Computed values

| formula | space group | functional | remark | result |
|---|---|---|---|---|
| intermetallic IrAu<sub>3</sub> | No. 221 | r2SCAN-L | - | volume of the unit cell 68.32 Å³; number of formula units Z 1 |
| SnTiHfSiO<sub>8</sub> | No. 119 | PBE+U | - | unit cell volume 284.1 Å³; number of atoms in the cell 24 |
| rutile iron difluoride | No. 136 | r2SCAN+U, at 300 K with vibrations | - | cell volume V (Z = 2) 74.28 Å³ |
| SnBaNaKO<sub>4</sub> | No. 2 | MACE-MPA-0 (machine-learned potential) | - | unit cell volume (16 atoms) 279.2 Å³ |
| ureyite (CrNaSi<sub>2</sub>O<sub>6</sub>) | - | RPBE | - | unit cell volume 448.0 Å³; number of atoms in the cell 40; volume per atom 11.20 Å³ |
| potassium scandium double tungstate | No. 15 | r2SCAN | - | unit cell volume 593.8 Å³; number of atoms in the cell 48 |
| intermetallic LuPdAl | No. 189 | r2SCAN | - | unit cell volume (9 atoms) 170.6 Å³ |
| Bi<sub>2</sub>Sb<sub>2</sub>S<sub>3</sub>TeSe<sub>2</sub> | No. 6 | r2SCAN+D3(BJ) | - | unit-cell volume (20 atoms) 550.1 Å³; volume per atom 27.51 Å³ |
| LaPt3B | Pm-3m | PBE | - | unit-cell volume 86.75 Å³; number of atoms in the cell 5 |
| lutetium aluminum oxide (Lu<sub>3</sub>AlO) | No. 221 | SevenNet-l3i5 (machine-learned potential) | - | unit cell volume 97.09 Å³; number of formula units Z 1 |
| GeZr<sub>3</sub>O<sub>8</sub> | No. 25 | SevenNet-0 (machine-learned potential) | - | unit cell volume (Z = 1) 138.9 Å³ |
| CdKCl<sub>2</sub>Br | No. 123 | HSE06 | - | cell volume 150.4 Å³; number of formula units Z 1 |
| intermetallic PdIn<sub>2</sub> | No. 225 | MS2 | - | cell volume (Z = 4) 256.8 Å³ |
| silver metasilicate | No. 36 | r2SCAN+rVV10 | - | volume of the unit cell (Z = 4) 316.8 Å³; volume per atom 13.20 Å³ |
| CaH4As2O8 | P-1 | SevenNet-0 (machine-learned potential) | - | unit cell volume 347.9 Å³; number of atoms in the cell 30; volume per atom 11.60 Å³ |
| Sn<sub>2</sub>Sb<sub>2</sub>Te<sub>5</sub> | No. 164 | r2SCAN+rVV10 | - | volume of the conventional unit cell 290.7 Å³; number of atoms in the cell 9 |
| lithium barium copper oxide (LiBa<sub>2</sub>CuO<sub>4</sub>) | No. 123 | vdW-DF2 | - | volume of the conventional unit cell (Z = 1) 134.1 Å³; volume per atom 16.76 Å³ |
| Ce<sub>3</sub>SiCl<sub>3</sub> | No. 221 | r2SCAN+rVV10 | - | volume of the unit cell 199.5 Å³; number of atoms in the cell 7; volume per atom 28.50 Å³ |
| Hf3MoRu2 | P4/mmm | r2SCAN | - | cell volume V (Z = 1) 103.6 Å³ |
| Ra<sub>2</sub>SiO<sub>4</sub> | No. 12 | r2SCAN | - | unit cell volume (28 atoms) 490.3 Å³ |
| ZrW<sub>2</sub>TaSeS<sub>7</sub> | No. 6 | GFN1-xTB (tight binding) | doubtful: it relaxed to a cell whose proportions differ from the given one's by over 8% | volume of the conventional unit cell (Z = 1) 216.8 Å³ |
| Bi<sub>2</sub>Sb<sub>2</sub>Te<sub>3</sub> | No. 166 | r2SCAN+rVV10 | - | conventional cell volume (hexagonal axes, 21 atoms) 706.2 Å³ |
| intermetallic RhCd | No. 221 | r2SCAN | - | cell volume 32.56 Å³; number of atoms in the cell 2 |
| holmium zirconium oxide (HoZrO<sub>3</sub>) | No. 62 | r2SCAN | - | unit cell volume (20 atoms) 252.2 Å³; volume per atom 12.61 Å³ |
| SrIrF6 | R-3 | r2SCAN | - | cell volume (hexagonal axes) 383.3 Å³; number of atoms in the cell 24 |
| monoclinic double perovskite TaLuSr<sub>2</sub>O<sub>6</sub> | - | r2SCAN | - | unit cell volume (20 atoms) 275.4 Å³ |
| intermetallic WIrCu | No. 129 | PBEsol | - | cell volume (6 atoms) 82.63 Å³ |
| K2MoS4 | Pnma | r2SCAN | - | conventional cell volume (Z = 4) 794.9 Å³ |
| Pb<sub>2</sub>NaLiBrCl<sub>5</sub> | No. 1 | PET-OMat-S+D3(BJ) (machine-learned potential) | - | unit-cell volume 267.2 Å³; number of formula units Z 1; volume per atom 26.72 Å³ |
| intermetallic VRu<sub>5</sub> | No. 65 | MACE-MPA-0 (machine-learned potential) | - | volume of the conventional unit cell (12 atoms) 167.2 Å³; volume per atom 13.93 Å³ |
| Mn<sub>2</sub>Ag<sub>3</sub>Sr<sub>4</sub>O<sub>4</sub>S<sub>4</sub> | No. 72 | r2SCAN | - | unit-cell volume 1201 Å³; number of formula units Z 4 |
| rubidium hydroxide | No. 11 | PET-MAD-S 1.6+D3(BJ) (machine-learned potential) | - | unit cell volume (6 atoms) 96.88 Å³ |